Computed values

[r²SCAN] Rb2Au6SnGe [R3m]: unit cell volume (hexagonal axes) = 788.8 Å³, number of formula units Z = 3, volume per atom = 26.29 Å³
[GGA-PBEsol] CuSi2 [Fm-3m]: unit cell volume (Z = 4) = 175.9 Å³
[PBE+D3] mercury indium selenide (HgIn2Se4) [I-4, No. 82]: unit cell volume = 398.2 Å³, number of formula units Z = 2, volume per atom = 28.44 Å³
[MACE-MPA-0 (machine-learned potential)] TiNbCN [R3m, No. 160]: unit cell volume (hexagonal axes) = 125.3 Å³, number of atoms in the cell = 12
[PET-MAD-S 1.6 (machine-learned potential)] Al5P3As2 [R3m]: unit cell volume (hexagonal axes) = 643.8 Å³, number of formula units Z = 3
[r²SCAN] LaNiZnGa2 [Imm2, No. 44]: unit cell volume = 185.8 Å³, number of formula units Z = 2
[MACE-MPA-0 (machine-learned potential)] Li6InSn [P-6m2, No. 187]: unit cell volume (8 atoms) = 152.4 Å³
[HSE] GaAl5P5As [Cm]: unit cell volume = 501.4 Å³, number of formula units Z = 2
[GGA-PBEsol] inverse perovskite Ba3PbO: unit cell volume (Z = 1) = 158.7 Å³
[r²SCAN] TaNi9Sb2 [P4/mmm, No. 123]: unit cell volume = 149.2 Å³, number of formula units Z = 1, volume per atom = 12.43 Å³
[MACE-MPA-0 (machine-learned potential)] Ba2MoAgO6 [C2/m, No. 12]: unit cell volume (Z = 2) = 303.0 Å³, volume per atom = 15.15 Å³
[HSE06+D3] CO14 [R-3m, No. 166] (remark: doubtful: two programs disagree under rVV10): unit cell volume (hexagonal axes) = 613.8 Å³, number of atoms in the cell = 45
[PET-OMat-S (machine-learned potential)] CuPt-type Ga2AsSb: unit cell volume (hexagonal axes, 12 atoms) = 323.0 Å³
[SCAN] GaAlPAs [Pmm2, No. 25]: unit cell volume = 86.50 Å³, number of atoms in the cell = 4
[GGA-PBEsol] Sr2La2CuW2O12 [R-3m, No. 166]: unit cell volume (hexagonal axes) = 709.6 Å³, number of formula units Z = 3, volume per atom = 12.45 Å³
[r2SCAN+D4] Cu4SO3 [I-42m, No. 121]: unit cell volume = 194.8 Å³, number of formula units Z = 2